rhombohedral LiAl2SbO6 [R3, no. 146] / a calculation of effective masses (r²SCAN on HSE06's structure, without spin-orbit coupling) / mh* along the lightest direction 2.77 m_e / largest principal effective mass of holes 4.18 m_e / VB1–VB2 splitting at the VBM 0.18 eV / minimum energy separation to the next conduction band for states near the CBM 3.77 eV / minimum energy spacing between the highest and second-highest valence bands near the band edge 0.04 eV
Na3SbF2 [P-3m1] / r²SCAN / cell volume per atom 16.7 Å³ per atom